First-principles data

Crystal & Space group & Case & Theory & Remark & Computed band gap [eV] \\
\hline
trigonal NaCaLaF6 & P3, #143 & -1% (0001) biaxial strain & PBEsol & - & 6.8 \\
monoclinic Ti4AuSi4 & C2/m, #12 & - & r²SCAN & - & 0.0 \\
tetragonal Nb5V2 & I4/mmm, #139 & - & r²SCAN & - & 0.0 \\
tetragonal SrCaCu4O4 & I-4m2, #119 & [100], [001] shear strain component = +2.25% & r²SCAN & - & 1.9 \\
tetragonal Sr2NiAsN & P4/mmm, #123 & - & HSE06 & - & 0.0 \\
tetragonal Sr2Ni3PdSb4 & P-4m2, #115 & - & HSE06 & - & 0.0 \\
orthorhombic Na2CuAs & Cmcm, #63 & - & r²SCAN & - & 0.9 \\
monoclinic Zr2Se3 & C2/c, #15 & - & HSE06 & - & 0.0 \\
Sb2Se2Te & R-3m & - & HSE12s+SOC & - & 0.5 \\
triclinic SnGe2 & P-1, #2 & - & r²SCAN & - & 0.0 \\
Sb3AsTe6 & R3m & - & HSE06 & - & 0.5 \\
hexagonal TbRhIn & P-62m, #189 & - & r²SCAN & 4f levels left out & 0.0 \\